First-principles data

triclinic PbBe2(BO3)2 in P-1 by r2SCAN shifted to the HSE06 gap -> refractive index at 589 nm at 44° to the c axis 1.82, 589 nm refractive index along an indicatrix axis inclined at 57° to b 1.86, real part of the refractive index at 589 nm with the electric field 40° off the a axis 1.87
monoclinic LiYbP4O12 (lithium ytterbium tetraphosphate) in C2/c by r2SCAN (remark: One compound that might be among its lowest competing phases, YbP3O9 (space group R-3, with 104 atoms in its primitive cell), went uncalculated, so the energy above the hull may be too low) -> energy above the hull (EAH) 0.0 meV per atom
tetragonal La4ZnSe3 in I4/mmm by r2SCAN+rVV10 -> R at λ = 450 nm 19 %, R at λ = 550 nm 36 %, R at λ = 633 nm 45 %, R at λ = 650 nm 46 %
monoclinic LiCa2AcSe4 in P2/m by r2SCAN+rVV10 -> hole effective mass at 4 degrees from the direction perpendicular to the bc plane 0.57 mₑ, hole effective mass mh* at 4° from [001] 1.4 mₑ, hole effective mass along [010] 2.5 mₑ
monoclinic KCe(CO3)2 in C2/c by r2SCAN+U -> mean atoms-in-molecules (AIM) basin volume for K 19.8 Å3, mean atoms-in-molecules (AIM) basin volume for Ce 17.7 Å3, mean atoms-in-molecules (AIM) basin volume for C 3.2 Å3, mean atoms-in-molecules (AIM) basin volume for O 16.3 Å3
Rb5InBr6 in C2/m by r2SCAN+rVV10 -> me* (4° from [100]) 0.79 mₑ, electron effective mass along [010] 0.83 mₑ, electron effective mass at 4° from c* 2.1 mₑ
monoclinic TiVO4 in Cm by r2SCAN+U -> average self-force constant of Ti 333 N/m, average self-force constant of V 398 N/m, average self-force constant of O 225 N/m
rhombohedral BiAlSb2S6 in R3m by LDA -> cell volume per atom 22.0 Å³ per atom
wurtzite zinc selenide in P63mc, Tb_Zn by HSE06 (remark: 4f levels left out) -> trap level Et − Ev (+/0) 2.43 eV, donor ionization energy (+/0) 0.02 eV
tetragonal Ca2MgCu4Ga3 in P-4m2 by r2SCAN -> ΔEf -0.28 eV/atom
cubic RhPdAgIn in F-43m by r2SCAN -> calculated band-gap energy 0.00 eV
hexagonal zinc telluride in P63mc by HSE06 with independent particles, at long wavelengths -> Δn(ω→0) (IPA on HSE06 bands) 0.026, static refractive index (HSE06, independent-particle approximation) 2.63 [experiment: ZnTe (zincblende, F-43m): refractive index = 2.8 (at 1030 nm)]